formula; space group; method; states at the Fermi level [per eV per atom]
Sr2Cu4InGe3; P-4m2; r2SCAN; 0.41
Nb4MoSi3; No. 140; r2SCAN; 0.61